Simulation summary

At the r2SCAN+rVV10 level, BaSb2As in C2/m shows an interband contribution to ε2 at 3 eV of 15 and an interband contribution to ε2 at 5 eV of 8.7.
At the r2SCAN level, Ga₄IrLa₂Zn₃ in P4̄m2 shows an interband contribution to ε2 at 3 eV of 12 and an interband contribution to ε2 at 5 eV of 8.8.
At the r2SCAN level, LuZn₁₂ in I4/mmm shows an interband contribution to ε2 at 0.5 eV of 63, an interband contribution to ε2 at 0.75 eV of 56, an interband contribution to ε2 at 1 eV of 52, an interband contribution to ε2 at 1.25 eV of 34, an interband contribution to ε2 at 1.5 eV of 31 and an interband contribution to ε2 at 2 eV of 35.
At the r2SCAN level, Ca₂InMg₃ in R3̄m shows an interband contribution to ε2 at 0.5 eV of 86, an interband contribution to ε2 at 0.75 eV of 52, an interband contribution to ε2 at 1 eV of 33, an interband contribution to ε2 at 1.25 eV of 21, an interband contribution to ε2 at 1.5 eV of 16 and an interband contribution to ε2 at 2 eV of 9.2.
According to r2SCAN, La3IrGa3Si2 in P-62m has an interband contribution to ε2 at 3 eV of 20 and an interband contribution to ε2 at 5 eV of 7.7.
According to r2SCAN, Co₄InNb in F4̄3m has an interband contribution to ε2 at 3 eV of 20 and an interband contribution to ε2 at 5 eV of 8.7.
According to r2SCAN, Al₂BIr₆ in Fm3̄m has an interband contribution to ε2 at 0.5 eV of 43, an interband contribution to ε2 at 0.75 eV of 34, an interband contribution to ε2 at 1 eV of 29, an interband contribution to ε2 at 1.25 eV of 26, an interband contribution to ε2 at 1.5 eV of 20 and an interband contribution to ε2 at 2 eV of 15.
According to r2SCAN, Ca₃Rh₂Sn₇ in Cmmm has an interband contribution to ε2 at 3 eV of 14 and an interband contribution to ε2 at 5 eV of 6.2.
At the r2SCAN level, In₃Lu₅ in P6₃/mcm shows an interband contribution to ε2 at 3 eV of 8.3 and an interband contribution to ε2 at 5 eV of 8.1.
According to r2SCAN, Au₄Pd₄Zn in I4/mmm has an interband contribution to ε2 at 0.5 eV of 29, an interband contribution to ε2 at 0.75 eV of 24, an interband contribution to ε2 at 1 eV of 26, an interband contribution to ε2 at 1.25 eV of 22, an interband contribution to ε2 at 1.5 eV of 20 and an interband contribution to ε2 at 2 eV of 15.
According to r2SCAN, B₂CCu₂NY₂ in P4mm has an interband contribution to ε2 at 3 eV of 6.5 and an interband contribution to ε2 at 5 eV of 5.1.
At the r2SCAN level, Ba₆PtRhSr₂ in Fm3̄m shows an interband contribution to ε2 at 0.5 eV of 36, an interband contribution to ε2 at 0.75 eV of 25, an interband contribution to ε2 at 1 eV of 20, an interband contribution to ε2 at 1.25 eV of 19, an interband contribution to ε2 at 1.5 eV of 13 and an interband contribution to ε2 at 2 eV of 12.
According to r2SCAN, Ca₂Cu₂PSb in P6̄m2 has an interband contribution to ε2 at 0.5 eV of 0.05, an interband contribution to ε2 at 0.75 eV of 0.15, an interband contribution to ε2 at 1 eV of 0.26, an interband contribution to ε2 at 1.25 eV of 0.48, an interband contribution to ε2 at 1.5 eV of 0.94 and an interband contribution to ε2 at 2 eV of 17.
According to r2SCAN, LaSc₂Se₄Y in P2/m has an interband contribution to ε2 at 3 eV of 1.3 and an interband contribution to ε2 at 5 eV of 7.5.
According to r2SCAN, PdSi₃Sr₂Zn₄ in P4̄m2 has an interband contribution to ε2 at 3 eV of 17 and an interband contribution to ε2 at 5 eV of 7.4.
At the r2SCAN level, Mg₄S₈Sc₃ in C2/m shows an interband contribution to ε2 at 0.5 eV of 0.06, an interband contribution to ε2 at 0.75 eV of 0.03, an interband contribution to ε2 at 1 eV of 0.32, an interband contribution to ε2 at 1.25 eV of 0.48, an interband contribution to ε2 at 1.5 eV of 0.47 and an interband contribution to ε2 at 2 eV of 0.27.